Calculated properties

LuPd2Si2 in I4/mmm | DFT-r2SCAN | elastic stiffness C11: 205 GPa | elastic stiffness C12: 84.2 GPa | elastic stiffness C13: 130 GPa | elastic stiffness C33: 239 GPa | elastic stiffness C44: 65.2 GPa | elastic stiffness C66: 43.0 GPa
orthorhombic Y₃ScGe₈ in C222 | vdW-DF2 (remark: doubtful: it includes the strain energy of another functional's geometry) | formation energy per atom: -0.27 eV per atom
trigonal Ti₆N in P3̄1m | DFT-r2SCAN | Ti 3d partial density of states at the Fermi level per eV per Ti atom: 0.81 | N 2p partial density of states at the Fermi level per eV per N atom: 0.047
monoclinic K₃Ba₂PaO₆ in C2/m | r2SCAN with spin–orbit coupling | SOC-induced valence-band spin splitting: 0.00 meV | valence-band linear Rashba/Dresselhaus spin-splitting coefficient: 0.00 eV Å | conduction-band spin splitting Δc: 0.00 meV | CB spin-splitting coefficient α: 0.00 eV Å